First-principles data

At the r²SCAN level, MgBeGe2P4 [I-4] (-1.2% biaxial strain in the (001) plane) (remark: without LO-TO splitting) shows a top zone-centre optical mode of 536 cm-1.

According to HSE, NbCr5Mo6 [Immm] has a calculated bandgap of 0.00 eV.

According to r²SCAN, Cu4Au2Al [I4/mmm] has an average volume per atom of 14.7 Å³ per atom.

According to r2SCAN+rVV10 with HSE06 band edges, Cmcm Zr3AlN(010) on F-43m ZnS(110) (remark: this method failed a lab check: a barrier's change between two metals on one substrate) has a Schottky barrier to the conduction band of 1.02 eV and a Schottky barrier to the valence band of 2.38 eV.

At the SevenNet-l3i5 (machine-learned potential) level, HfW2C2 [Immm] shows a wavenumber of the lowest-lying optical phonon at the Brillouin zone centre (negative if imaginary) of 87.07 cm-1.

According to r²SCAN, the (110) surface of Pd [Fm-3m] (ending in Pd over Pd) has a Δz of surface Pd (positive away from the slab center) of -0.10 angstrom.

According to HSE, the Al 2p3/2 level in InAl7N8 [Cm] has a binding energy relative to the valence band maximum of 71.01 eV.

At the r²SCAN level, Rb2Gd4Cu4S9 [C2/m] shows an isochoric specific heat capacity (298 K) of 0.331 kJ/(kg K).

At the r²SCAN level, Mn2ZnAl [P4/mmm] shows a nearest-neighbour Mn–Al distance of 2.68 angstrom and a nearest-neighbour Mn–Zn distance of 2.68 angstrom.

According to r²SCAN, Bi2MnGeS6 [R3] has a density of states effective mass for electrons of 2.4 m_e, a N_C (300 K) of 9.3e+19 cm^-3, an energy offset of the next same-spin conduction band of 0.20 eV, a hole mass of 1.1 m_e, a hole DOS effective mass of 2.1 m_e and an effective DOS N_v (T = 300 K) of 7.6e+19 cm^-3.

According to r2SCAN and r2SCAN+rVV10, PtGeF6 [C2/m] has an ε(0) of 5.0.

At the r2SCAN with hybrid band edges level, amorphous Zr0.9Mg0.1O1.9 on 4H-SiC (remark: a learned potential made the glass; this method failed a lab check: barrier for electrons) shows a CBO (Zr0.9Mg0.1O1.9 − 4H-SiC) of 0.352 eV.

At the r2SCAN with HSE06 band edges level, Cl_{O} in Y3BiO7 [P-1] (Wyckoff site 2i, x = 0.07, y = 0.65, z = 0.62) (remark: further charges may be stable) shows a PL FWHM (300 K, hole capture, initial charge -1) of 0.51 eV.

At the r²SCAN level, Ti6VTe2 [P-62m] shows a bare intraband plasma frequency ħω_p of 1.67 eV, a minimum principal-axis bare plasma energy ħω_p,min of 1.35 eV, a lowest volume plasmon energy E_p of 18.13 eV, an opaque-surface solar absorptance α_sol of 43 %, a T_vis of a 10 nm film of 23 % and a hyperbolic window width of 0.00 eV.

At the GGA-PBEsol level, KBiSTe [R3m] shows a wavenumber of the lowest-lying optical phonon at the Brillouin zone centre (negative if imaginary) of 70.71 cm-1.

At the r²SCAN level, Zr6MnAs2 [P-62m] shows a mean Zr Bader volume of 17.6 Å^3, a mean Mn Bader volume of 22.1 Å^3 and a mean As Bader volume of 25.7 Å^3.

According to HSE, ZnTiGa2 [P4/mmm] has a formation enthalpy of -0.41 eV per atom.

At the r²SCAN level, cryolite-type Na3ScCl6 shows a B_0 of 25 GPa.

At the r²SCAN level, Mg2Sn3O8 [R-3m] shows a D_calc of 5.67 g/cm³, an energy above the lowest-energy combination of other phases of 90 meV/atom and an E_coh of 4.89 eV per atom.

At the r2SCAN+rVV10 level, SnNSe [P21/c] shows a formation enthalpy of -0.26 eV per atom.

At the r²SCAN level, Ba6Y2In4O15 [P2/c] shows a magnetization M of 0.00 μB per atom.

At the GGA-PBEsol level, FeAlGe [Pnma] shows a wavenumber of the lowest-lying optical phonon at the Brillouin zone centre (negative if imaginary) of 110.8 cm-1.

At the r²SCAN level, NiCu12Zn3 [P4/mmm] (remark: metallic, and in good metals electrons carry most of the heat) shows a ratio of bulk to shear moduli (K/G) of 2.88, a longitudinal sound velocity of 5.02 km/s, a speed of sound (transverse waves) of 2.45 km/s, a mean sound speed of 2.75 km/s, a Debye temperature T_D of 361 K and a minimum lattice thermal conductivity of 1.1 W m⁻¹ K⁻¹.

At the r²SCAN level, Y2Pd4ZnSi3 [P-4m2] shows a reflectance at 450 nm of 41 %, a reflectance at 550 nm of 51 %, a reflectance at 633 nm of 54 % and a reflectance at 650 nm of 57 %.

At the r2SCAN+rVV10 level, Mo2SiS6 [P-3m1] shows a D_calc of 4.20 g/cm³, an energy above the lowest-energy combination of other phases of 40 meV/atom and an E_coh of 4.79 eV per atom.

At the r²SCAN level, SrNi2In3 [Cmcm] shows a formation enthalpy of -0.31 eV per atom.

At the r²SCAN level, AgGa6Al5 [C2/m] shows a nearest-neighbour Ga–Al distance of 2.68 angstrom and a nearest-neighbour Ag–Ga distance of 2.73 angstrom.

At the r2SCAN+rVV10 with HSE06 band edges level, Te_{S} in Cu2HgSiTe3S [Cm] (under the most favorable growth conditions for the defect) (remark: Its formation energy is below zero at every Fermi level, so either the crystal takes up this defect in bulk, or a competing phase that would limit it isn't listed) shows a defect formation energy of the 0 charge state for E_F at the valence band edge of -0.17 eV.

At the r²SCAN level, CsTlAg2F6 [R3] shows an effective mass of electrons of 0.57 m_e.

At the r2SCAN with spin–orbit coupling level, La2CrN3 [Immm] shows an orbital moment of Cr with magnetisation in the [1 0 −0.01] direction of -0.014 μ_B and an orbital moment of Cr with magnetisation in the [0.11 0 1] direction of -0.019 μ_B.

At the HSE level, TmY2O3BrCl2 [P-3m1] (remark: 4f levels left out) shows a calculated bandgap of 4.96 eV.

At the r²SCAN level, RbGaP4O12 [C2/m] shows a calculated min. direct gap of 5.71 eV.